Computed values

Q: What does DFT (PBEsol) give for ScTi2N (Cmmm, no. 65)?
A: The cell volume V (8 atoms) is 117.5 Å³.